DFT (r2SCAN) gives shandite-type Ni3In2Se2 a wavelength of the dip in reflectivity of 440 nm and a reflectivity at the dip wavelength of 41 %.

DFT (r2SCAN) predicts that ZrNb2Si in Cmcm has a wavelength of the dip in reflectivity of 440 nm and a reflectivity at the dip wavelength of 46 %.

DFT (r2SCAN) predicts that V6WAl in Pm-3 has a wavelength of the dip in reflectivity of 410 nm and a reflectivity at the dip wavelength of 54 %.

DFT (r2SCAN) predicts that Ba2ZnSn in P21/m has a wavelength of the dip in reflectivity of 570 nm and a reflectivity at the dip wavelength of 41 %.

DFT (r2SCAN) gives Ba3RuO7 in P4/mbm a wavelength of the dip in reflectivity of 410 nm and a reflectivity at the dip wavelength of 11 %.

DFT (r2SCAN) predicts that PtTi4S8 in C2/m has a wavelength of the dip in reflectivity of 500 nm and a reflectivity at the dip wavelength of 31 %.

DFT (r2SCAN) gives La2RuAg in Fm-3m a wavelength of the dip in reflectivity of 470 nm and a reflectivity at the dip wavelength of 47 %.

DFT (r2SCAN) predicts that La2Bi2O7 in Fd-3m has a wavelength of the dip in reflectivity of 470 nm and a reflectivity at the dip wavelength of 16 %.

DFT (r2SCAN) gives RhVO4 in Cmmm a wavelength of the dip in reflectivity of 690 nm and a reflectivity at the dip wavelength of 36 %.

DFT (r2SCAN) predicts that BaSrPd3P3 in Immm has a wavelength of the dip in reflectivity of 510 nm and a reflectivity at the dip wavelength of 34 %.

DFT (r2SCAN) gives NaTl in Cmcm a wavelength of the dip in reflectivity of 450 nm and a reflectivity at the dip wavelength of 62 %.

DFT (r2SCAN) predicts that Y3Cu2Au in P4/mmm has a wavelength of the dip in reflectivity of 430 nm and a reflectivity at the dip wavelength of 29 %.

DFT (r2SCAN) predicts that Hf4Ir3Zn in I4/mmm has a wavelength of the dip in reflectivity of 400 nm and a reflectivity at the dip wavelength of 37 %.

DFT (r2SCAN) predicts that HfNiRhSn in F-43m has a wavelength of the dip in reflectivity of 710 nm and a reflectivity at the dip wavelength of 39 %.

DFT (r2SCAN) predicts that Sc2Mg2Ag2AuIn in P-4m2 has a wavelength of the dip in reflectivity of 460 nm and a reflectivity at the dip wavelength of 35 %.

DFT (r2SCAN) gives LaNiCuP2 in I-4m2 a wavelength of the dip in reflectivity of 480 nm and a reflectivity at the dip wavelength of 40 %.